## Na2InPuBr6 (No. 146)
r2SCAN+U results
volume: 34 Å³/atom

## Nd2(XeF2)5(AsF6)6 (C2/m)
r2SCAN+rVV10 results
remark: 4f levels left out
energy above hull: 0.0 meV/atom
density: 3.90 g/cm³
formation energy with spin-orbit coupling: -2.221 eV/atom

## ScTi5N6 (No. 12)
DFT (r2SCAN) results
shear modulus: 196 GPa
Young's modulus: 476 GPa

## MgTe (No. 166), uniaxially strained by -3% along [11-20]
r2SCAN+D3(BJ) results
remark: without LO-TO splitting
highest zone-center phonon frequency: 269 cm-1